Simulation summary

* Ni1 Pd4 Sb3 Sr2 in P-4m2: r²SCAN magnitude of the Ni spin magnetic moment with spin-orbit coupling 0.92 μB
* KCoNpN3 in P-1: r²SCAN magnitude of the Co spin magnetic moment with spin-orbit coupling 1.24 μB, magnitude of the Np spin magnetic moment with spin-orbit coupling 1.33 μB
* Eu1 Ge1 Hg1 Se4 in Ama2: r2SCAN+rVV10 magnitude of the Eu spin magnetic moment with spin-orbit coupling 6.79 μB
* Ba1 F8 Hg2 in I422: r²SCAN magnitude of the Hg spin magnetic moment with spin-orbit coupling 0.33 μB, magnitude of the F spin magnetic moment with spin-orbit coupling 0.16 μB
* Ca2 O7 U2 in P-1: r2SCAN+U magnitude of the U spin magnetic moment with spin-orbit coupling 0.76 μB, net spin moment with SOC 1.86 μB per formula unit
* NpBr3 in Cmcm: r2SCAN+rVV10 magnitude of the Np spin magnetic moment with spin-orbit coupling 3.64 μB
* H2 I4 Mn1 in P-1: r2SCAN+U+rVV10 magnitude of the Mn spin magnetic moment with spin-orbit coupling 4.61 μB
* K3 O6 Pt2 in R-3: r²SCAN magnitude of the Pt spin magnetic moment with spin-orbit coupling 0.00 μB, net spin moment with SOC 0.00 μB per formula unit